Simulation summary

| Formula | Symmetry | Method | Result |
|---|---|---|---|
| SnZrO4 | Cmmm, orthorhombic | DFT-r2SCAN | volume of the conventional unit cell (Z = 2) 150.2 Å³ |
| C15 V2Zr | Fd-3m, cubic | DFT-PBEsol | volume of the conventional unit cell 382.3 Å³; number of atoms in the cell 24; volume per atom 15.93 Å³ |
| half-Heusler SnPdHf | - | DFT-PBEsol | volume of the conventional unit cell (Z = 4) 247.6 Å³ |
| PdPtSe4 | P21/c, monoclinic | DFT-PBEsol | volume of the conventional unit cell (12 atoms) 262.3 Å³; volume per atom 21.86 Å³ |
| scheelite SrWO4 | I41/a | DFT-HSE06 | volume of the conventional unit cell (24 atoms) 355.9 Å³ |
| Ni7Pd | P-6m2, hexagonal | MACE-MPA-0 (machine-learned potential) | volume of the conventional unit cell 92.34 Å³; number of formula units Z 1 |
| Bi2AsS2 | C2/m, monoclinic | DFT-PBEsol | volume of the conventional unit cell (Z = 4) 496.7 Å³ |
| InHg2AgSeS3 | Cm, monoclinic | PET-OMat-S (machine-learned potential) | volume of the conventional unit cell 432.3 Å³; number of formula units Z 2 |
| Zr2YSe4 | P2/m | DFT-PBEsol | volume of the conventional unit cell (7 atoms) 165.7 Å³ |
| Zn6IrCa2 | P-3m1, trigonal | DFT (LDA) | volume of the conventional unit cell 150.3 Å³; number of formula units Z 1 |
| wurtzite GeC | P63mc | GFN1-xTB (tight binding) | volume of the conventional unit cell 49.71 Å³; number of atoms in the cell 4 |
| InTlF6 | R-3, rhombohedral | DFT (LDA) | volume of the conventional unit cell (hexagonal axes) 322.1 Å³; number of atoms in the cell 24 |
| PbPdLi2 | F-43m, cubic | DFT-PBE | volume of the conventional unit cell 279.0 Å³; number of formula units Z 4; volume per atom 17.44 Å³ |
| Pt6PdUTh2 | I4/mmm, tetragonal | r2SCAN+rVV10 | volume of the conventional unit cell (Z = 2) 389.4 Å³ |
| Ti3GeC2 | P63/mmc | B3LYP | volume of the conventional unit cell (12 atoms) 149.9 Å³ |
| Sn2VS2Se4 | C2/m, monoclinic | rev-vdW-DF2 | volume of the conventional unit cell 418.6 Å³; number of formula units Z 2; volume per atom 23.25 Å³ |
| Ru5CrB12 | P-62m, hexagonal | DFT-r2SCAN | volume of the conventional unit cell 156.2 Å³; number of atoms in the cell 18; volume per atom 8.680 Å³ |
| BiLa2As | P4/mmm, tetragonal | r2SCAN-L | volume of the conventional unit cell 132.8 Å³; number of formula units Z 1 |
| RhCu8B8C31N32 | P1, triclinic | DFT-r2SCAN | volume of the conventional unit cell (Z = 1) 1247 Å³ |
| FeRu2TiC | C2/m, monoclinic | PET-OMat-S (machine-learned potential) | volume of the conventional unit cell (10 atoms) 121.6 Å³ |
| In4Pd2CaSrSi2 | C2, monoclinic | HSEsol | volume of the conventional unit cell 431.6 Å³; number of formula units Z 2 |
| Pd2Si | P4/nmm, tetragonal | DFT-PBEsol | volume of the conventional unit cell 85.93 Å³; number of formula units Z 2 |
| Pb8C7Ge | P3m1, trigonal | rev-vdW-DF2 | volume of the conventional unit cell (Z = 1) 325.1 Å³ |
| Li3SbO4 | C2/m, monoclinic | DFT-r2SCAN | volume of the conventional unit cell 297.0 Å³; number of formula units Z 4 |